Task: estimate the r2SCAN result for cubic ZrNi4Sn (space group F-43m).
Answer: nearest neighbours (Ni–Ni) 2.43 Å, nearest neighbours (Ni–Sn) 2.85 Å and nearest neighbours (Zr–Ni) 2.85 Å

Task: estimate the r2SCAN result for tetragonal ZnMnGa4S8 (space group P-4).
Answer: nearest neighbours (Ga–S) 2.28 Å, nearest neighbours (Zn–S) 2.35 Å and nearest neighbours (Mn–S) 2.40 Å

Task: estimate the r2SCAN+rVV10 result for triclinic C16H15NO2 (space group P1).
Answer: nearest neighbours (H–N) 1.02 Å, nearest neighbours (C–H) 1.08 Å, nearest neighbours (C–O) 1.22 Å and nearest neighbours (C–C) 1.38 Å

Task: estimate the r2SCAN result for rhombohedral CaMn4S8 (space group R-3m).
Answer: nearest neighbours (Mn–S) 2.39 Å and nearest neighbours (Ca–S) 2.65 Å

Task: estimate the r2SCAN result for orthorhombic Th3SnC (space group Cmcm).
Answer: nearest neighbours (Th–C) 2.62 Å and nearest neighbours (Th–Sn) 3.30 Å

Q: What does r2SCAN give for Mg3Pd4Pt3P2 (space group Cmmm)?
A: The nearest neighbours (Pt–P) is 2.27 Å, the nearest neighbours (Pd–P) is 2.34 Å, the nearest neighbours (Mg–Pd) is 2.75 Å and the nearest neighbours (Mg–Pt) is 2.75 Å.

Q: What does r2SCAN give for monoclinic NaAu(SO4)2 (space group P21/c)?
A: The nearest neighbours (S–O) is 1.43 Å, the nearest neighbours (Au–O) is 2.00 Å and the nearest neighbours (Na–O) is 2.28 Å.

Q: What does r2SCAN+rVV10 give for monoclinic Rb2Po5 (space group C2/m)?
A: The nearest neighbours (Po–Po) is 3.08 Å and the nearest neighbours (Rb–Po) is 3.79 Å.

Q: What does r2SCAN+rVV10 give for Sn2SbTe (space group I41/amd)?
A: The nearest neighbours (Sn–Sb) is 3.04 Å and the nearest neighbours (Sn–Te) is 3.08 Å.

Q: What does r2SCAN+rVV10 give for cubic Cs3NbPo4 (space group I-43m)?
A: The nearest neighbours (Nb–Po) is 2.71 Å and the nearest neighbours (Cs–Po) is 3.76 Å.

Task: estimate the r2SCAN result for orthorhombic cesium hypophosphite (CsH2PO2) (space group Pnma).
Answer: nearest neighbours (H–P) 1.42 Å, nearest neighbours (P–O) 1.50 Å and nearest neighbours (Cs–O) 3.04 Å

Q: What does r2SCAN give for cubic CsBe2F5 (space group P4132)?
A: The nearest neighbours (Be–F) is 1.48 Å and the nearest neighbours (Cs–F) is 3.25 Å.

Task: estimate the r2SCAN result for monoclinic UTa2O8 (space group C2/m).
Answer: nearest neighbours (U–O) 1.84 Å and nearest neighbours (Ta–O) 1.89 Å

Task: estimate the r2SCAN result for Al (space group P4132).
Answer: nearest neighbours (Al–Al) 2.63 Å

Q: What does r2SCAN+rVV10 give for K3Ga2Sb2 (space group Immm)?
A: The nearest neighbours (Ga–Ga) is 2.38 Å, the nearest neighbours (Ga–Sb) is 2.63 Å, the nearest neighbours (K–Sb) is 3.61 Å and the nearest neighbours (K–Ga) is 3.66 Å.

Q: What does r2SCAN give for monoclinic Na2NpTaN4 (space group P2/m)?
A: The nearest neighbours (Ta–N) is 2.07 Å, the nearest neighbours (Np–N) is 2.19 Å and the nearest neighbours (Na–N) is 2.54 Å.

Task: estimate the r2SCAN+rVV10 result for C6H14Cl2N2O2Zn (space group P-1).
Answer: nearest neighbours (H–O) 0.98 Å, nearest neighbours (H–C) 1.09 Å, nearest neighbours (N–C) 1.28 Å, nearest neighbours (N–Zn) 2.03 Å and nearest neighbours (Zn–Cl) 2.22 Å

Task: estimate the r2SCAN+U+rVV10 result for tetragonal MnIn3Br5 (space group I4/mcm).
Answer: nearest neighbours (Mn–Br) 2.51 Å and nearest neighbours (In–Br) 3.16 Å

Task: estimate the r2SCAN+rVV10 result for CH4O2N2 (space group P212121).
Answer: nearest neighbours (H–N) 1.02 Å and nearest neighbours (C–O) 1.26 Å

Task: estimate the r2SCAN+rVV10 result for orthorhombic Ca2CdSb2 (space group Pnma).
Answer: nearest neighbours (Cd–Sb) 2.83 Å and nearest neighbours (Ca–Sb) 3.13 Å

Q: What does r2SCAN give for cubic SrLaAuZn (space group F-43m)?
A: The nearest neighbours (La–Au) is 3.28 Å and the nearest neighbours (Sr–Zn) is 3.28 Å.

Q: What does r2SCAN give for orthorhombic Sc2NiP (space group Amm2)?
A: The nearest neighbours (Ni–P) is 2.36 Å, the nearest neighbours (Sc–Ni) is 2.70 Å and the nearest neighbours (Sc–P) is 2.71 Å.

Task: estimate the r2SCAN result for zircon-type YAsO4 (space group I41/amd).
Answer: nearest neighbours (As–O) 1.69 Å and nearest neighbours (Y–O) 2.30 Å

Task: estimate the r2SCAN+rVV10 result for K3InNp2S6 (space group C2/m).
Answer: nearest neighbours (In–S) 2.70 Å, nearest neighbours (Np–S) 2.82 Å and nearest neighbours (K–S) 3.15 Å

Q: What does r2SCAN give for cubic yttrium carbonate (Y2(CO3)3) (space group I213)?
A: The nearest neighbours (C–O) is 1.28 Å and the nearest neighbours (Y–O) is 2.35 Å.

Task: estimate the r2SCAN+rVV10 result for cubic mercury selenide (HgSe) (space group Pm-3n).
Answer: nearest neighbours (Hg–Se) 2.68 Å

Q: What does r2SCAN+rVV10 give for rhombohedral RbK2Au3Sb2 (space group R-3m)?
A: The nearest neighbours (Au–Sb) is 2.68 Å, the nearest neighbours (K–K) is 3.43 Å and the nearest neighbours (Rb–Sb) is 3.93 Å.

Task: estimate the r2SCAN result for tetragonal YbAgS2 (space group I41/amd).
Answer: nearest neighbours (Ag–S) 2.68 Å and nearest neighbours (Yb–S) 2.68 Å

Task: estimate the r2SCAN result for cubic AlTi3N4 (space group Pm-3m).
Answer: nearest neighbours (Al–N) 2.10 Å and nearest neighbours (Ti–N) 2.10 Å

Q: What does r2SCAN give for monoclinic Na2CrUS4 (space group P2/m)?
A: The nearest neighbours (Cr–S) is 2.53 Å, the nearest neighbours (U–S) is 2.71 Å and the nearest neighbours (Na–S) is 2.80 Å.

Q: What does r2SCAN give for Na4PuO5 (space group I4/m)?
A: The nearest neighbours (Pu–O) is 2.00 Å and the nearest neighbours (Na–O) is 2.33 Å.

Task: estimate the r2SCAN+U result for Na2FeCl2F4 (space group C2/m).
Answer: nearest neighbours (Fe–F) 1.91 Å, nearest neighbours (Na–F) 2.26 Å and nearest neighbours (Fe–Cl) 2.52 Å